First-principles data

- Zn4SeTe3 [I-42m]: PBEsol unit-cell volume 421.6 Å³, number of atoms in the cell 16
- CuAl3As2Te2 [P-4m2]: PET-OMat-S (machine-learned potential) unit-cell volume 205.2 Å³, number of formula units Z 1
- ZrSiTe [P4/nmm]: PBE unit-cell volume (6 atoms) 139.9 Å³, volume per atom 23.31 Å³
- Cu2PtMg6 [Immm]: r2SCAN unit-cell volume 637.2 Å³, number of atoms in the cell 36
- AuCs3I2 [Immm]: r2SCAN+rVV10 unit-cell volume (Z = 2) 634.9 Å³
- MoTa2Zr [P4/mmm]: PBEsol unit-cell volume (Z = 1) 72.09 Å³
- AlCu2Nb [P63/mmc]: PBEsol unit-cell volume 112.1 Å³, number of atoms in the cell 8, volume per atom 14.01 Å³
- YScGeI [P3m1]: r2SCAN unit-cell volume (Z = 1) 111.5 Å³